## YSiBr (P-3m1)
GGA-PBE results
total magnetic moment: 0.00 μB per formula unit

## Ir3Pt2P2 (I41/amd)
r²SCAN+rVV10 results
total magnetic moment: 0.00 μB per formula unit

## CuBeTe$_2$ (I$\bar{4}$2d)
optB86b-vdW results
magnetic moment: 0.00 μB/formula unit

## FeSi$_2$ (Cmce)
B3LYP results
net moment: 0.00 μB/formula unit

## Ba$_2$Zn$_7$F$_{18}$ (P$\bar{1}$)
r2SCAN meta-GGA results
magnetic moment: 0.00 μB/formula unit

## La$_2$S$_3$ (Cmc2$_1$)
r²SCAN+rVV10 results
total magnetic moment: 0.00 μB per formula unit

## La$_2$YRhO$_6$ (C2/c)
r²SCAN+rVV10 results
total magnetic moment per formula unit: 0.00 μ_B

## α-spodumene (LiAlSi$_2$O$_6$)
r2SCAN meta-GGA results
magnetic moment per formula unit: 0.00 μB

## Ti$_3$Co$_3$SiGe$_2$ (P$\bar{6}$)
revPBE results
remark: another spin order may be lower
total magnetic moment per formula unit: 0.70 μ_B

## CaY2Te2Se (Immm)
r²SCAN+rVV10 results
magnetic moment per formula unit: 0.00 μB

## half-Heusler ZrCoBi
r²SCANh results
total magnetic moment per formula unit: 0.00 μB

## Cs$_{24}$Pr$_7$CrO$_{24}$ (Cm)
r²SCAN0 results
remark: 4f moments left out; the magnetic order is undecided
total magnetic moment per formula unit: 1.00 μB